r²SCAN+rVV10 run on FeAl3Si2(110)/CaCl2(110) interface finished: smallest cross-interface atomic separation = 2.32 angstrom, interface dipole (ID) = 0.08 eV
r²SCAN run on GaHf2Ni2 in Cmmm finished: number of electrons in occupied 5d states per Hf atom = 3.1, centre of gravity of the occupied Hf 5d states with respect to the Fermi energy = -2.57 eV, number of electrons in occupied 3d states per Ni atom = 8.8, centre of gravity of the occupied Ni 3d states with respect to the Fermi energy = -2.47 eV, number of electrons in occupied 4s states per Ga atom = 1.2, centre of gravity of the occupied Ga 4s states with respect to the Fermi energy = -6.81 eV
r²SCAN+rVV10 run on (01-12) Bi4CuIr3Rh4Se8SnTe3 surface in R3 finished: E_surf = 1.0 J m⁻²
r²SCAN+rVV10 run on Pb0.867Cr0.133Te in Fm-3m, random solid solution finished: mixing energy = 38.6 meV atom⁻¹, regular-solution interaction parameter = 0.668 eV per shared site, spin magnetisation per atom = 0.27 μB/atom, crystal density = 7.94 g/cm^3, volume expansion relative to Vegard's rule = 0.8 %